Simulation summary

Crystal; Space group; Theory; Remark; Result
SrMn2P2; P-3m1; DFT (PBEsol); other calculations of this phase find no net moment; net magnetic moment per formula unit 3.53 μB
Fe3Al2Ge; P6_3/mmc; HSE06 hybrid DFT; other calculations of this phase find no net moment; total magnetic moment 6.63 μB/formula unit
Fe4Ru3Ga; R-3m; r2SCAN meta-GGA; -; net moment 13.35 μB per formula unit
orthorhombic LaFeO3; -; r²SCAN+D3; in its own antiferromagnetic order; magnetic moment per formula unit 0.00 μB
Si2Te3; P-31m; r²SCAN+D4; -; total magnetic moment 0.00 μB per formula unit
SrCoTeO5; C2/c; HISS; other calculations of this phase find no net moment; total spin moment 3.00 μB per formula unit
NbW2C3; P-6m2; DFT (PBEsol); -; net moment per formula unit 0.00 μB
LiYCu4Te4; P2/m; r²SCAN+rVV10; -; magnetic moment 0.00 μB/formula unit